{"formula": "AlTi2", "sg": "Cmcm", "xc": "r²SCAN", "titanium 3d occupation number per atom": 2.9, "occupied Ti 3d band center relative to the Fermi level [eV]": -1.22, "aluminum 3p occupation number per atom": 2.5, "occupied Al 3p band center relative to the Fermi level [eV]": -2.47}
{"formula": "MnBiO4", "sg": "P2/c", "xc": "r²SCAN+U", "electron effective mass along a direction 7° from the reciprocal axis c* [mₑ]": 0.80, "conduction-band effective mass at 7° from the a axis [mₑ]": 2.5, "electron m* (∥ b) [mₑ]": 3.1}
{"formula": "BiYSe3", "sg": "P2_1/m", "case": "bismuth-on-yttrium antisite defect (Bi_Y), under the most favorable growth conditions for the defect", "xc": "r²SCAN+rVV10 with HSE06 band edges", "remark": "further charges may be stable", "energy of formation for net charge 0 with the electron chemical potential at the VBM [eV]": 0.05}
{"formula": "Ba6MgLi", "sg": "I4/mmm", "xc": "PBEsol", "volume [Å3/atom]": 49.5}